Simulation summary

crystal & space group & system & theory & result \\
\hline
intermetallic Ca3Mg7Zn2 & R-3m & Ag_Zn, 1 of 8 replaced & DFT (PBEsol) & substitutional energy -0.3 eV \\
MgCa4Si2N6 & Fddd & absolute temperature 600 K & r2SCAN meta-GGA & lattice thermal conductivity (k_L) 2.3 W/m-K; monoisotopic lattice thermal conductivity 2.3 W/m-K; κ_L at 100 nm grain size 2.2 W/m-K; lattice thermal diffusivity 0.83 mm²/s; isochoric volumetric heat capacity 2.79 MJ/(m³ K); heat-capacity-weighted phonon–phonon linewidth in per cent of frequency 4.8 \\